- CdO2H2 [Cm]: r²SCAN+rVV10 magnetic moment 0.00 μB/formula unit
- Mg5Cd4Bi6 [C2/m]: r2SCAN magnetic moment per formula unit 0.00 μB
- Ho2HgO4 (holmium mercury oxide) [C2/m]: r2SCAN (remark: 4f moments left out) magnetic moment 0.00 μB per formula unit
- SrRb2B3CN2 [C2]: PBEsol magnetic moment 0.00 μB/formula unit
- double perovskite AgCs2AsCl6 [Fm-3m]: HSE06 net moment per formula unit 0.00 μB
- Mn2B2Ga [Cmmm]: r²SCAN-L (remark: other calculations of this phase find no net moment) total magnetic moment per formula unit 0.87 Bohr magnetons
- CsIrWO6 (cesium iridium tungsten oxide) [Imma]: r2SCAN magnetic moment 0.00 μB/formula unit
- La-Th-In compound La2ThIn [P4/mmm]: PBEsol total spin moment 0.00 μB per formula unit
- K2MgZn3F12 [R-3m]: r2SCAN magnetic moment 2.00 μB per formula unit
- SrTiTeO6 [P312]: HSE06 total spin moment 0.00 μB/formula unit
- Mn-Co-Ni compound Mn3Co2Ni [P-3m1]: vdW-DF-cx total magnetic moment per formula unit 13.07 Bohr magnetons
- MnCl2 (manganese chloride) [P-3m1]: PBE+D2 (remark: not the ground state) magnetic moment 5.00 μB/formula unit
- NiHfO3 [R-3]: PBEsol (remark: other calculations of this phase find no net moment) net magnetic moment 2.0 μB per formula unit
- Y-Fe-Tl compound YFeTl5 [I4/mmm]: AM05 magnetic moment per formula unit 0.00 μB
- Ti5ON4 [P6_3/mmc]: r2SCAN net magnetic moment 0.00 μB per formula unit
- Sc2CF2 [R-3m]: r²SCAN+rVV10 net magnetic moment 0.00 μB/formula unit